DFT results

Formula	Space group	Method	Result
Pd$_{6}$AuIn	P$\bar{6}$m2	DFT-r2SCAN	unscreened intraband plasma energy 4.59 eV; lowest bare plasma energy over all polarisations 3.97 eV; plasmonic figure of merit −ε′/ε″ at 633 nm 0.50; solar absorptance of an opaque sample 35 %; visible light transmittance of a 10 nm film 28 %; bandwidth of hyperbolic dispersion 0.00 eV
Ca8NiAg2	C2/m	DFT-r2SCAN	unscreened intraband plasma energy 3.16 eV; lowest bare plasma energy over all polarisations 2.83 eV; first (lowest) plasmon energy 4.58 eV; transparency bandwidth above the plasmon resonance 0.00 eV; plasmonic figure of merit −ε′/ε″ at 633 nm 1.3; solar absorptance of an opaque sample 29 %
VMnB$_{4}$	P6/mmm	DFT-r2SCAN	unscreened intraband plasma energy 4.38 eV; plasmonic figure of merit −ε′/ε″ at 633 nm 0.02; solar absorptance of an opaque sample 42 %; visible light transmittance of a 10 nm film 24 %; bandwidth of hyperbolic dispersion 0.00 eV; avg. Im ε$_{inter}$ for λ from 800 to 2500 nm 38
Ca2IrSi2	P4/mbm	DFT-r2SCAN	unscreened intraband plasma energy 3.02 eV; lowest bare plasma energy over all polarisations 2.01 eV; first (lowest) plasmon energy 15.05 eV; solar absorptance of an opaque sample 56 %; visible light transmittance of a 10 nm film 33 %; bandwidth of hyperbolic dispersion 0.00 eV
CaAg$_{2}$	P6/mmm	DFT-r2SCAN	unscreened intraband plasma energy 5.99 eV; lowest bare plasma energy over all polarisations 5.07 eV; first (lowest) plasmon energy 3.78 eV; transparency bandwidth above the plasmon resonance 0.00 eV; plasmonic figure of merit −ε′/ε″ at 633 nm 0.81; solar absorptance of an opaque sample 27 %
Sr$_{2}$PtZn	P2$_{1}$/m	DFT-r2SCAN	unscreened intraband plasma energy 3.79 eV; lowest bare plasma energy over all polarisations 2.80 eV; first (lowest) plasmon energy 6.64 eV; plasmonic figure of merit −ε′/ε″ at 633 nm 0.18; solar absorptance of an opaque sample 44 %; visible light transmittance of a 10 nm film 39 %
Ca$_{2}$Pt$_{4}$AgGa$_{3}$	P$\bar{4}$m2	DFT-r2SCAN	unscreened intraband plasma energy 4.33 eV; lowest bare plasma energy over all polarisations 4.13 eV; first (lowest) plasmon energy 11.35 eV; plasmonic figure of merit −ε′/ε″ at 633 nm 0.43; solar absorptance of an opaque sample 36 %; visible light transmittance of a 10 nm film 29 %
Pd4InSn12	Im-3	DFT-r2SCAN	unscreened intraband plasma energy 3.48 eV; first (lowest) plasmon energy 13.12 eV; plasmonic figure of merit −ε′/ε″ at 633 nm 0.61; solar absorptance of an opaque sample 26 %; visible light transmittance of a 10 nm film 16 %; avg. Im ε$_{inter}$ for λ from 800 to 2500 nm 80
LaPt$_{2}$SnSi	P4/nmm	DFT-r2SCAN	unscreened intraband plasma energy 4.76 eV; lowest bare plasma energy over all polarisations 3.58 eV; first (lowest) plasmon energy 14.46 eV; plasmonic figure of merit −ε′/ε″ at 633 nm 0.10; solar absorptance of an opaque sample 44 %; visible light transmittance of a 10 nm film 31 %
CoPd$_{4}$Pt$_{5}$	P4/mmm	DFT-r2SCAN	unscreened intraband plasma energy 6.36 eV; lowest bare plasma energy over all polarisations 4.97 eV; plasmonic figure of merit −ε′/ε″ at 633 nm 0.98; solar absorptance of an opaque sample 23 %; visible light transmittance of a 10 nm film 19 %; bandwidth of hyperbolic dispersion 0.00 eV
Mg$_{8}$ZnGa$_{2}$	C2/m	DFT-r2SCAN	unscreened intraband plasma energy 5.50 eV; lowest bare plasma energy over all polarisations 5.12 eV; first (lowest) plasmon energy 11.97 eV; plasmonic figure of merit −ε′/ε″ at 633 nm 0.69; solar absorptance of an opaque sample 24 %; visible light transmittance of a 10 nm film 12 %
Zr$_{2}$TiPd	P4/mmm	DFT-r2SCAN	unscreened intraband plasma energy 3.06 eV; lowest bare plasma energy over all polarisations 2.94 eV; first (lowest) plasmon energy 12.01 eV; plasmonic figure of merit −ε′/ε″ at 633 nm 0.34; solar absorptance of an opaque sample 39 %; visible light transmittance of a 10 nm film 25 %